Computed values

Within DFT (r2SCAN), Ba2MgF6 (P21/c) is found to have a VB1–VB2 splitting of 0.00 eV.
Neutral Cu(U) in UCu2Si2 (P4/nmm, No. 129) (30 atoms per supercell) was studied in DFT-PBEsol, where its mean density of states in a window of roughly ±0.4 eV centred on E_F equals 1.186 states/eV per atom, its spin polarization near E_F equals 65.44 %, its net magnetic moment of the simulation cell (spin only) equals 10.17 μB and its largest local magnetic moment (spin contribution) equals 1.813 μB.
Tl3Mn2Se4 (C2/c, No. 15) was studied in r2SCAN+rVV10, where its Se 4p-band center vs. E_F (occupied states) equals -2.55 eV.
CaFeOS (P63mc) was studied in DFT (r2SCAN), where its B_0 equals 77 GPa.
Ni2Cu (Immm, No. 71) was studied in DFT (r2SCAN), where its unscreened plasma frequency equals 6.33 eV, its root-mean-square Fermi velocity equals 3.82 ×10⁵ m/s, its electrical resistivity times electron MFP equals 6.65 ×10⁻¹⁶ Ω m², its ω_p,min equals 6.16 eV, its largest principal plasma frequency equals 6.63 eV and its product of bulk resistivity and mean free path (ρ_0λ) along the optimal axis equals 5.60 ×10⁻¹⁶ Ω m².
BaIrCuZn (R3m, No. 160) was studied in DFT (r2SCAN), where its abs. cross section per particle volume (small sphere in water, 400–700 nm) equals 19 μm²/μm³ and its abs. cross section per particle volume (small sphere in water, 700–1350 nm) equals 4.9 μm²/μm³.
Gd on Zr's site in HfZrO4 (P-1) was studied in r2SCAN with HSE06 band edges, where its PL band width W(300 K) for electron capture by the 0 state equals 0.62 eV.
Within r2SCAN+rVV10, a-Hf–La–O–N (32.5 at.% Hf, 5.7 at.% La, 38.3 at.% O and 23.5 at.% N) (remark: a learned potential made the glass) is found to have a gravimetric density of 9.285 g/cm^3, a Young's modulus of 146.011 GPa, a mean number of nearest neighbours around a cation of 6.120, a bond length averaged over all bonds of 2.200 Å and a formation energy of -2.943 eV per atom.
Cs2WBr2F4 (I4/mmm, No. 139) was studied in r2SCAN+U+rVV10, where its nearest-neighbour bond length d(W–F) equals 1.95 Å, its nearest-neighbour bond length d(W–Br) equals 2.58 Å and its nearest-neighbour bond length d(Cs–F) equals 3.39 Å.
Within r2SCAN+U, CaCo3O(PO4)3 (P21/m, No. 11) is found to have an effective electron mass in the b direction of 6.9 m_e.
YGa on an InAlAs2(001) substrate was studied in r2SCAN with HSE06 band edges (remark: this method failed its lab check), where its n-type SBH equals 0.34 eV and its p-type SBH equals 1.02 eV.
Within DFT (r2SCAN), LaRh2Bi (Pnma, No. 62) is found to have an abs. cross section per particle volume (small sphere in water, 400–700 nm) of 18 μm²/μm³ and an abs. cross section per particle volume (small sphere in water, 700–1350 nm) of 5.0 μm²/μm³.